Computed values

Sr2Zn12Al5 in R-3m, No. 166 was studied in DFT-r2SCAN, where its bare Drude plasma energy equals 4.42 eV, its position of the lowest plasmon resonance equals 12.75 eV, its localised surface plasmon Q factor (−ε_1/ε_2) for 633 nm light equals 0.49, its total solar absorptance of an opaque surface equals 27 %, its T_vis of a 10 nm film equals 10 % and its spectral width of the hyperbolic regime equals 0.00 eV.
Within DFT-HSE06, Hf2ZnN in P63/mmc, No. 194 (remark: without LO-TO splitting) is found to have a highest Γ-point phonon frequency of 557 cm^-1.
Cs3Pm2TbSe6 in C2/m, No. 12 was studied in r2SCAN+rVV10, where its CBM effective mass equals 0.48 m₀.
I41md tantalum arsenide (103)/P63/mmc ruthenium(0001) was studied in r2SCAN+rVV10, where its ideal work of separation (W_sep) equals 3.75 J/m², its shortest interatomic distance across the interface equals 2.39 angstrom and its contact potential difference Φ(TaAs) − Φ(Ru) equals -0.237 eV.